First-principles data

compound, symmetry, theory, E_hull [meV/atom], cohesion energy [eV atom⁻¹], DOS at EF [per eV per atom], band value of the electronic specific heat coefficient [mJ/(mol K²)], theoretical density [g/cc], formation energy with SOC [eV atom⁻¹]
Ti2Ir3Zn, P4/mmm, DFT (r2SCAN), 68, 6.15, 0.62, 8.70, 14.1, -0.770